First-principles data

Within r²SCAN, tetragonal Al₃FeSc₄ [#123] is found to have a volume of the unit cell of 145.5 Å³ and a number of atoms in the cell of 8. Within r²SCAN0, monoclinic B₂F₈LiNa [#12] is found to have a conventional cell volume (24 atoms) of 264.7 Å³ and a volume per atom of 11.03 Å³. Within PBEsol, orthorhombic Mo₃V₆W [#38] is found to have a volume of the conventional unit cell of 276.5 Å³ and a number of formula units Z of 2. trigonal CGe₁₁ [#156] was studied in HSE06, where its cell volume (Z = 1) equals 253.1 Å³ and its volume per atom equals 21.09 Å³. Within PBEsol, orthorhombic SeTi [#62] is found to have a conventional cell volume (8 atoms) of 134.8 Å³. Within PBE+D3(BJ), rhombohedral AsScSe₂Te [#160] is found to have a unit cell volume (hexagonal axes) of 359.8 Å³ and a number of atoms in the cell of 15. Within MACE-MPA-0 (machine-learned potential), rhombohedral GeHgO₃ [#167] is found to have a unit cell volume (hexagonal axes) of 340.8 Å³, a number of atoms in the cell of 30 and a volume per atom of 11.36 Å³. Within CHGNet 0.3.0 (machine-learned potential), tetragonal Al₄La [#139] is found to have a unit cell volume of 212.4 Å³ and a number of formula units Z of 2.